First-principles data

Y₆WS₁₂ (space group R-3, rhombohedral), -2.4% biaxial strain parallel to (0001), zero out-of-plane strain | r2SCAN | hole eff. mass (directional harmonic avg.) 0.670 m₀ | strain energy 15.65 meV/atom | direction-averaged in-plane stress σip (positive for tension) -4.635 GPa